formula  symmetry  theory  silicon 3p occupation number per atom  occupied Si 3p band centre relative to E<sub>F</sub> [eV]
Y<sub>2</sub>MnPd<sub>3</sub>Si<sub>4</sub>  P-4m2  r²SCAN  3.0  -3.62